Computed values

| crystal | space group | case | method | remark | result |
|---|---|---|---|---|---|
| Sc2FeTl4Sn2 | I4/mmm | - | AM05 | - | cell volume per atom 23.5 Å^3/atom |
| amorphous C0.34Si0.3N0.19H0.17 (mass density 2.119 g cm⁻³) | - | - | r2SCAN+rVV10 | a learned potential made the glass | Cahill-Pohl lower limit to the thermal conductivity at 300 K 1.4 W/(m K); Cahill-Pohl lower limit to the thermal conductivity at high T 1.9 W/(m K); longitudinal sound velocity v_l 8.29 km s⁻¹; v_T 4.88 km s⁻¹ |
| SrCa3Al3Si5 | P3m1, no. 156 | - | r2SCAN | - | ΔE_f -0.42 eV atom⁻¹ |
| kesterite Ag2ZnSiSe4 | - | point defect v_Se | r2SCAN with HSE06 band edges | - | E(0/2+) - E_VBM 0.58 eV; E_CBM - E(0/2+) 1.39 eV |